We ran r²SCAN with HSE06 band edges on a substitutional Mn impurity at the Ga site (MnGa) in CuAu-ordered GaAs0.5P0.5 (under the most favorable growth conditions for the defect) and found that its formation energy E_f of the defect with charge -2 for a Fermi level at the top of the valence band is 3.74 eV.